crystal & space group & method & onset of direct absorption at 1 per μm [eV] & computed onset above band gap [eV] & onset of direct absorption at 10 per μm [eV] & direct absorption at 589 nm [per μm] & efficiency of an ideal solar cell 0.5 μm thick by direct absorption [%] \\
\hline
CuS$_{2}$O$_{5}$ & C2/c & r2SCAN+rVV10 shifted to the HSE06 gap & 3.16 & 0.04 & 3.17 & 0.00 & 2.5 \\
BaBe$_{2}$MnF$_{8}$ & C2/m & r2SCAN+U shifted to the HSE06 gap & 7.62 & 1.78 & 9.69 & 0.00 & 0.0 \\